First-principles data

Formula & Symmetry & System & Method & Remark & Result \\
\hline
Cd₂BeO₃ & Cmc2₁, no. 36 & Be vacancy, at the allowed chemical potentials that minimize its formation energy & r2SCAN with HSE06 band edges & further charges may be stable & formation energy E_f of the defect with charge +4 for a Fermi level at the top of the valence band 2.76 eV; formation energy E_f of the defect with charge +3 for a Fermi level at the top of the valence band 2.35 eV; formation energy E_f of the defect with charge +2 for a Fermi level at the top of the valence band 2.20 eV; formation energy E_f of the defect with charge +1 for a Fermi level at the top of the valence band 3.09 eV; formation energy E_f of the defect with charge 0 for a Fermi level at the top of the valence band 3.83 eV; formation energy E_f of the defect with charge -2 for a Fermi level at the top of the valence band 6.99 eV \\
BaP₃ & C2/m, no. 12 & Se dopant on a P site, lattice site 8j, frac. coords. 0.08 0.27 0.71, grown under conditions where the defect forms most readily & r2SCAN+rVV10 with HSE06 band edges & - & formation energy E_f of the defect with charge +1 for a Fermi level at the top of the valence band 0.87 eV; formation energy E_f of the defect with charge 0 for a Fermi level at the top of the valence band 1.80 eV; formation energy E_f of the defect with charge -1 for a Fermi level at the top of the valence band 2.81 eV \\
CsPrS₂ & R3̄m, no. 166 & Cs self-interstitial, at the allowed chemical potentials that minimize its formation energy & r2SCAN+rVV10 with HSE06 band edges & - & formation energy E_f of the defect with charge +1 for a Fermi level at the top of the valence band -0.35 eV; formation energy E_f of the defect with charge 0 for a Fermi level at the top of the valence band 2.61 eV \\
rock salt PbSe & - & N dopant on a Se site, at the allowed chemical potentials that minimize its formation energy & r2SCAN+rVV10 with HSE06 band edges & - & formation energy E_f of the defect with charge +1 for a Fermi level at the top of the valence band 4.08 eV; formation energy E_f of the defect with charge 0 for a Fermi level at the top of the valence band 3.32 eV; formation energy E_f of the defect with charge -1 for a Fermi level at the top of the valence band 3.32 eV \\